DFT results

Crystal & Symmetry & Functional & Unit cell volume (16 atoms) [Å³] \\
\hline
NaLi2CuBr4 & I-42m & r²SCAN+rVV10 & 413.9 \\